Computed values

DFT-r2SCAN gives CdBe2S3 (Cc, #9) (keeping the MgBe2S3 lattice) an optical transition energy (median) of 7.340 eV.

M05-2X gives In2CaF4 (I4/mmm, #139) an optical transition energy (median) of 6.606 eV.

DFT-PBEsol gives CuGa4AlTe8 (P-42m) (+3% uniaxial strain along [001]) an optical transition energy (median) of 3.085 eV, an E_strained − E_unstrained of 3.070 meV/atom and a σ (uniaxial, tension positive) of 1.149 GPa.

rev-vdW-DF2 predicts that AgNCO (Pm) has an optical transition energy (median) of 5.177 eV.

DFT-PBEsol predicts that Na2Se5 (C2/m) (+0.75% shear strain between [001] and [010]) has an optical transition energy (median) of 1.975 eV, an E_strained − E_unstrained of 0.020 meV/atom and a shear stress of 0.038 GPa.

GAM predicts that Ga2Al2NAs3 (P-4m2, #115) (+2.25% biaxial strain parallel to (001), zero out-of-plane strain) has an optical transition energy (median) of 4.230 eV.